Formula, Symmetry, Case, Method, Remark, Defect formation enthalpy ΔHf [eV]
monoclinic C₁₄H₂₀N₂NaO₂P, "Cc, #9", "neutral O vacancy, 4a site (0.49, 0.06, 0.48), O-rich conditions", r2SCAN+rVV10, -, 2.59
cubic TaTi₃C₄, "Pm3̄m, #221", "neutral Ta vacancy, supercell size: 32 atoms, reference: pure elements", rMS-RPBEl, doubtful: it includes the strain energy of another functional's geometry, 7.74
YMoC2, Pnma, "neutral Y vacancy, Y-rich", r2SCAN, -, 5.18
ScAg2In, Fm-3m, "neutral In-on-Ag antisite, 64-atom cell, from the pure elements", SG4, doubtful: it includes the strain energy of another functional's geometry, 0.10
monoclinic Ni₆AlTe₂, "Cm, #8", "neutral Ni-on-Te antisite (5-fold site), supercell size: 36 atoms, reference: pure elements", GAM, doubtful: it includes the strain energy of another functional's geometry, 2.35
rhombohedral In₄Ga₃P₂As₅, "R3m, #160", "neutral In vacancy (site 2 of 4), supercell size: 42 atoms, reference: pure elements", PET-OMat-S (machine-learned potential), -, 2.65
tetragonal MgTa₄Rh₅, "P4/mmm, #123", "neutral Rh-on-Mg antisite, supercell size: 40 atoms, reference: pure elements", TM, doubtful: it includes the strain energy of another functional's geometry, 1.48
Si11C3, Cm, "neutral Si vacancy (site 6 of 11), 42-atom cell, C-rich", SevenNet-l3i5 (machine-learned potential), doubtful: a label or description may not fit the structure that was computed, 0.59
Ba2V2O7, P-1, "neutral O vacancy, site 2i at 0.09 0.44 0.7, O-rich", r2SCAN, -, 4.87
trigonal CdSb₂O₆, "P3̄1m, #162", "neutral O vacancy, O-rich", HSE06, -, 3.62
tetragonal Ti₉InAl₂, "P4/mmm, #123", "neutral Ti vacancy (site 2 of 4), supercell size: 24 atoms, reference: pure elements", MS-B86bl, doubtful: it includes the strain energy of another functional's geometry, 2.28
BaZnO2, P3121, "neutral Zn vacancy, Zn-rich", r2SCAN, -, 5.25